Computed values

A native Al interstitial in CuAlS<sub>2</sub> (P-4m2, no. 115) (in the growth that favours it most) was studied in r²SCAN with HSE06 band edges, where its formation energy with Fermi level at valence band top (charge +1) equals 3.27 eV, its formation energy with Fermi level at valence band top (charge 0) equals 5.45 eV, its formation energy with Fermi level at valence band top (charge -1) equals 8.00 eV and its formation energy with Fermi level at valence band top (charge -2) equals 10.99 eV.